DFT results

DFT-PBE run on hexagonal cobalt(II) sulfide finished: magnetic moment = 0.00 μB per formula unit
r2SCAN+rVV10 run on NbThGe2 [#62] finished: total magnetic moment per formula unit = 0.00 μB
DFT-r2SCAN run on Sc4B3Bi [Cm] finished: magnetic moment per formula unit = 0.00 μB
DFT-HSE06 run on Zn3BeO4 [Pmn21] finished: magnetic moment = 0.00 μB/formula unit